First-principles data

According to r²SCAN, Ti5Rh4Cu [P4/mmm] has a slope of ln(magnetic moment) vs. ln(volume) of 7.26 and a K of 183 GPa. According to r²SCAN, molybdenum iron gallium nitride (MoFe₂GaN) [P4/mmm, tetragonal] has a slope of ln(magnetic moment) vs. ln(volume) of 1.33 and a K of 211 GPa. At the r2SCAN+rVV10 level, Ba₈AsN₄ [C2/m, monoclinic] shows a slope of ln(magnetic moment) vs. ln(volume) of -1.06 and a K of 26.3 GPa. According to r²SCAN, niobium manganese ruthenium boride (Nb₅MnRu₁₀B₄) [P4/m, tetragonal] has a slope of ln(magnetic moment) vs. ln(volume) of 0.87 and a K of 273 GPa.